crystal & space group & functional & CIELAB lightness & CIE a* & b* coordinate in CIELAB colour space & colour coordinate C* (CIELAB) \\
\hline
La-Nb-Sn compound LaNb$_6$Sn$_5$ & R-3m, no. 166 & r2SCAN & 75 & 2 & -1 & 2 \\
Li-Sc-Mg compound LiSc$_2$Mg$_5$ & I4/mmm, no. 139 & r2SCAN & 80 & 4 & -4 & 6 \\
Zr-Ni-Pd-Ga compound ZrNiPdGa & F-43m, no. 216 & r2SCAN & 73 & 0.00 & 2 & 2 \\
strontium iridium platinum germanide Sr$_2$IrPt$_3$Ge$_4$ & P-4m2, no. 115 & r2SCAN & 81 & -4 & 13 & 14 \\
L12 TaRh3 & Pm-3m & r2SCAN & 83 & 0.00 & 2 & 2 \\
SrCaSn & P63/mmc & r2SCAN & 79 & -4 & 2 & 5 \\
Ta5Au & Cmmm & r2SCAN & 80 & 1 & 4 & 4 \\
Sc3Ag2Zn9 & Immm & r2SCAN & 81 & 1 & 10 & 10 \\
Mg-Ag-Au compound MgAg$_6$Au & P4/mmm, no. 123 & r2SCAN & 96 & -4 & 16 & 17 \\
Nb-Pd compound Nb$_4$Pd & C2/m, no. 12 & r2SCAN & 85 & 1 & 4 & 4 \\
La-In-Bi compound LaIn$_2$Bi & P4/mmm, no. 123 & r2SCAN+rVV10 & 84 & 5 & 4 & 7 \\
Sc-Co compound Sc$_5$Co$_2$ & C2/c, no. 15 & r2SCAN & 79 & 0.00 & 0.00 & 0.00 \\
Yb-Ru compound YbRu & Pm-3m, no. 221 & r2SCAN & 79 & -2 & 16 & 16 \\
Pu$_2$Ti$_2$O$_5$S$_2$ & I4/mmm, no. 139 & r2SCAN & 50 & -2 & -3 & 3 \\
strontium calcium tin oxide Sr$_2$CaSnO & P4/mmm, no. 123 & r2SCAN+rVV10 & 65 & 1 & -2 & 2 \\
Ca3Rh7Zn2 & R-3m & r2SCAN & 85 & 2 & 2 & 3 \\
YPt3Al9 & R32 & r2SCAN & 74 & 2 & -2 & 3 \\
BaPd3Al2 & P6/mmm & r2SCAN & 84 & 0.00 & 10 & 10 \\
LaSc4Cu5 & P4/mmm & r2SCAN & 71 & 8 & 5 & 9 \\
Ti$_4$GeSiN$_2$ & P-6m2, no. 187 & r2SCAN & 78 & -1 & 2 & 2 \\
Sc-Rh-Al compound Sc$_5$Rh$_2$Al$_4$ & Pbam, no. 55 & r2SCAN & 78 & 0.00 & 2 & 2 \\
calcium nickel silicide CaNiSi$_2$ & Cmcm, no. 63 & r2SCAN & 69 & 2 & 3 & 3 \\
NdNi2Al3 & P6/mmm & r2SCAN & 73 & 1 & -5 & 5 \\
Y-Sn-Bi compound Y$_3$Sn$_5$Bi$_2$ & Cmmm, no. 65 & r2SCAN+rVV10 & 84 & 1 & 0.00 & 1 \\
silver selenide AgSe$_3$ & I4/mmm, no. 139 & r2SCAN & 97 & -1 & 3 & 3 \\
Ba2RhSn6 & P-3m1 & r2SCAN & 80 & 0.00 & 3 & 3 \\
BaAuAs & P63/mmc & r2SCAN+rVV10 & 73 & -6 & 7 & 9 \\
Zr2Zn3Al3 & Pmmm & r2SCAN & 76 & -2 & -1 & 2 \\
Ti-Au-Zn compound TiAuZn & P-6m2, no. 187 & r2SCAN & 80 & -2 & 5 & 5 \\
Zr4Ru7Ge6 & Im-3m & r2SCAN & 81 & -2 & 7 & 8 \\
SeBr$_2$Cl$_3$F$_6$ & C2/m, no. 12 & r2SCAN+rVV10 & 60 & 5 & 3 & 5 \\
Sc$_4$BBr$_3$Cl$_2$ & C2/m, no. 12 & r2SCAN & 56 & 4 & 15 & 16 \\